Simulation summary

Compound  Symmetry  System  Theory  Remark  Result
Ca₂Zn₇Al  P-4m2  lanthanum dopant on a calcium site (La_Ca), 1 of 8 replaced  DFT-HSE06  -  density of states within about 0.4 eV of the Fermi level 0.374 states/eV per atom
MgMnTeO₆  P-31c  -  r²SCAN+U  -  electrons per atom (filled shells, O 2p) 5.0; band centre from the valence band top (filled shells, O 2p) -2.63 eV
GaSnNO₄  Pmn2₁  -  r²SCAN+rVV10  -  formation energy -1.58 eV/atom
In₃Se₄  R-3m  silver dopant on an indium site (Ag_In) (3-fold site), 1 of 12 replaced  r²SCAN+D3(BJ)  -  density of states within about 0.4 eV of the Fermi level 0.160 states/eV per atom
SrFeOSe  Cmc21  -  DFT-r2SCAN  -  theoretical least direct gap 1.36 eV
Cs₂La₂CeS₆  C2/m  calculated at 300 K  r²SCAN+rVV10  -  median speed (heat carriers along the best direction) 1.6 km/s; median lifetime (heat carriers along the best direction) 7.0 ps
Ca₂Pd₃Au₃  Pmmm  -  DFT-r2SCAN  -  field gradient Vzz (Ca) 0.15 ×10²¹ V/m²; field gradient's asymmetry (Ca) 0.28; quadrupole coupling size (Ca) 0.151 MHz; highest NQR line (Ca) 0.032 MHz
crystalline W₃Zr on top of ZrO₂, interfacial oxygen 4.5 nm⁻²  -  -  r²SCAN with HSE06 band edges  a learned potential made the glass; doubtful  hole barrier 4.102 eV
BaRh₆SiSb₃  P-6m2  -  DFT-r2SCAN  -  reflectance (450 nm) 53 %; reflectance (550 nm) 52 %; reflectance (633 nm) 52 %; reflectance (650 nm) 52 %
Fe₂Sc₂Sb₂O₉  Pbam  -  r²SCAN+U+rVV10  -  theoretical least direct gap 2.77 eV
As₂SeS₂  P2₁/c  arsenic-site vacancy (V_As), 4e site at (0.29, 0.67, 0.98), most favorable growth conditions for the defect  r²SCAN+rVV10 with HSE06 band edges  -  formation energy with Fermi level at valence band top (charge -3) 5.28 eV
Y₂Pd₄InGe₃  P-4m2  -  DFT-r2SCAN  -  states at the Fermi level per eV per atom of its element (Y 4d) 0.73; states at the Fermi level per eV per atom of its element (Pd 4d) 0.31; states at the Fermi level per eV per atom of its element (In 5s) 0.048; states at the Fermi level per eV per atom of its element (In 5p) 0.31; states at the Fermi level per eV per atom of its element (Ge 4s) 0.039; states at the Fermi level per eV per atom of its element (Ge 4p) 0.46